First-principles data

When the (301) surface of LaTh₂CuAs₄ (I4̄2d) is calculated with r2SCAN meta-GGA, the surface energy is 1.10 J/m^2.